Simulation summary

r2SCAN + SOC gives AcOF (actinium oxyfluoride) (R-3m) a valence spin splitting of 0.00 meV, a valence spin splitting coefficient α of 0.00 eV Å, a conduction spin splitting of 0.00 meV and a conduction spin splitting coefficient α of 0.00 eV Å.
r2SCAN gives ZrNa2Ge2O7 (1-10) (P-1) (O-terminated, with O and Na beneath) a filled surface states above valence top of 0.76 eV and a tensile surface stress averaged over directions of 1.2 N/m.
r2SCAN shifted to the HSE06 gap gives HfMgBi2O6 (P21/c) a refractive index at long wavelengths of 2.34, an electronic permittivity of 5.46, a refractive index at 589 nm of 2.42, a birefringence at long wavelengths of 0.055, a birefringence at 589 nm of 0.060 and a Abbe number of 21.
r2SCAN predicts that Ni6ZnAl8 (R-3) has an interband ε2 (3 eV) of 10 and an interband ε2 (5 eV) of 9.8.